Computed values

Pu₂Fr₂O₇ [C2/m]
functional: r2SCAN+U
mean Bader basin volume V_Bader of Fr: 38.2 Å^3
mean Bader basin volume V_Bader of Pu: 14.5 Å^3
mean Bader basin volume V_Bader of O: 16.1 Å^3

AuCd-type PtMo, -0.5% uniaxial deformation along [100]
functional: HSE06
cell volume per atom: 14.9 Å3/atom

CaCuScTeS2 [Cmcm]
functional: r2SCAN
Vzz(Ca): -1.41 ×10²¹ V/m²
electric field gradient asymmetry η at the calcium nucleus: 0.48
Ca quadrupolar coupling magnitude: 1.39 MHz
Ca NQR frequency ν_NQR (highest line): 0.290 MHz
Vzz(Cu): 2.97 ×10²¹ V/m²
electric field gradient asymmetry η at the copper nucleus: 0.34

BTe [R-3m]
functional: r2SCAN+rVV10
mean Bader basin volume V_Bader of B: 9.8 Å^3
mean Bader basin volume V_Bader of Te: 31.7 Å^3

C6H11Cl2N3O10 [P-1]
functional: r2SCAN+rVV10
E_f: -0.30 eV per atom

HgMgS₂ [P3m1], (101̄0) surface, top layer half a layer of MgS, then HgS
functional: r2SCAN
mean specific surface energy: 0.49 J/m²
energy of occupied surface states above the valence band maximum: 0.15 eV
mean tensile surface stress τ (in-plane average): -0.2 N/m

Cu₂CdSnS₄ (copper cadmium tin sulphide) [Pmn2₁], Br_S defect (site 1 of 3), 1 in every 16 substituted
functional: HISS
theoretical HOMO-LUMO gap: 0.810 eV
total magnetization of the cell: 1 Bohr magnetons
max. atomic spin moment ms: 0.199 Bohr magnetons

amorphous Sn₁₅Ge₂₂Sb₂₇Te₃₆
functional: r2SCAN with HSE06's shift
remark: a learned potential made the glass
refractive index at 1550 nm: 5.419

ScPSe₂S₂ [P1̄], for T = 300 K
functional: r2SCAN+rVV10
cubic anharmonicity of the forces at classical thermal amplitudes as a percentage of the harmonic term: 17
percent 4-phonon contribution to τ⁻¹ of heat-carrying phonons: 6
percentage contribution of tunneling to thermal conductivity: 5

BeBa₂N₂ [I4/mmm], +0.75% uniaxial deformation along [100]
functional: PBEsol
remark: doubtful
average ε∞: 6.738
n∞ (orientational average): 2.596

CsNa2YCl6 [R3]
functional: r2SCAN+rVV10 shifted to the HSE06 gap
static index of refraction (electronic only): 1.65
high-frequency dielectric constant ε∞: 2.71
refractive index at 589 nm: 1.67
long-wavelength Δn: 0.001
589 nm birefringence: 0.001
Abbe's number: 44

DyPt2Ge2 [P4/nmm]
functional: r2SCAN
remark: In frozen waves, with the same functional and other k-points, the mode nearest to the one at 153 cm⁻¹ lies at 163, so that frequency is doubtful
rate of change of the top mode's frequency with pressure: 4.2 cm-1/GPa
mode Grüneisen parameter γ of the highest optical phonon: 2.34
minimum mode Grüneisen parameter for frequencies at or above 50 cm-1: 1.6
B0: 146 GPa

CsAuNpTe3 [Cmcm]
functional: r2SCAN+rVV10
mean Bader basin volume V_Bader of Cs: 37.8 Å^3
mean Bader basin volume V_Bader of Au: 26.2 Å^3
mean Bader basin volume V_Bader of Np: 21.8 Å^3
mean Bader basin volume V_Bader of Te: 41.4 Å^3

Ag₂POF₅ [Imm2]
functional: r2SCAN
cell volume per atom: 15.9 Å3/atom

BaCu₂SnS₄ (barium copper tin sulfide) [Ama2]
functional: r2SCAN+rVV10
net magnetization: 0.00 μB/atom

PtAsP [P21/c]
functional: r2SCAN
cell volume per atom: 17.3 Å3/atom

Co₂ScB₄ [Immm]
functional: r2SCAN
mean Bader basin volume V_Bader of Sc: 8.3 Å^3
mean Bader basin volume V_Bader of Co: 9.9 Å^3
mean Bader basin volume V_Bader of B: 8.1 Å^3

Hf4Pd15In [P4/mmm]
functional: r2SCAN
indium 5p occupation number per atom: 1.9
barycentre of the filled part of the In 5p band referenced to the Fermi energy: -3.80 eV

PtCu [R3̄m]
functional: PBEsol
cell volume per atom: 13.4 Å3/atom

ZrScMn₂S₆ [R3]
functional: r2SCAN
shear elastic modulus: 28.5 GPa
Young's modulus (Y): 76.7 GPa
Poisson's ratio ν: 0.35
mass per unit volume: 3.61 g/cm³
modulus of hydrostatic compression: 82.8 GPa
AU: 0.26

SnHfSe₂Te₂ [Pm]
functional: rVV10
lowest q = 0 optical phonon frequency ν_opt (minus sign if imaginary): 46.74 1/cm

zinc blende aluminium antimonide
functional: HSE06+D3
net magnetization: 0.00 μB/atom

HgCuAgSiSe₄ [I4̄], Li_Hg defect, defect formation energy minimized over growth conditions
functional: r2SCAN with HSE06 band edges
formation energy for EF in the middle of the band gap: 0.29 eV

Ga₂La₃Ca [Pmc2₁]
functional: r2SCAN
cell volume per atom: 29.4 Å3/atom